Simulation summary

PdSeS (space group No. 156), two-dimensional structure, 1 layer | r2SCAN+D3(BJ) | cleavage energy E$_{cl}$ 0.54 J/m²